Simulation summary

At the DFT-r2SCAN level, Mg3Au [P63cm, #185] shows an energy of formation of -0.43 eV per atom.
At the DFT-r2SCAN level, CaHfGe2O7 [C2, #5] (remark: signs depend on the cell's orientation) shows an electrons' part of the Pockels coefficient (r43) of -0.25 pm/V, an electrons' part of the Pockels coefficient (r41) of 0.20 pm/V, an electrons' part of the Pockels coefficient (r32) of -0.26 pm/V, an electrons' part of the Pockels coefficient (r61) of 0.25 pm/V, an electrons' part of the Pockels coefficient (r52) of 0.20 pm/V and an electrons' part of the Pockels coefficient (r22) of 0.06 pm/V.
At the r²SCAN+rVV10 level, Pu3SeBr7 [P3m1, #156] shows an energy above hull of 75 meV/atom, a cohesive energy of 4.06 eV/atom, a density of 5.81 g/cm³ and a formation energy with spin-orbit coupling of -1.830 eV/atom.
At the DFT-r2SCAN level, Sc2Ir5B4 [Fmmm, #69] shows a states at Fermi level with spin-orbit coupling of 0.30 per eV per atom and a cohesive energy with spin-orbit coupling of 6.60 eV/atom.